Task: estimate the DFT (r2SCAN) result for Hf₂AuAl₃ in #166.
Answer: energy above the convex hull 0.0 meV/atom, cohesion energy 5.08 eV per atom, density of states at the Fermi level 0.44 per eV per atom, bare Sommerfeld coefficient 6.24 mJ/(mol K²), crystallographic density D_x 10.19 g/cm^3 and formation energy with SOC -0.610 eV per atom

Task: estimate the DFT (r2SCAN) result for BaIrN in #131.
Answer: energy above the convex hull 47 meV/atom, cohesion energy 5.31 eV per atom, density of states at the Fermi level 0.33 per eV per atom, bare Sommerfeld coefficient 2.34 mJ/(mol K²), crystallographic density D_x 9.18 g/cm^3 and formation energy with SOC -0.646 eV per atom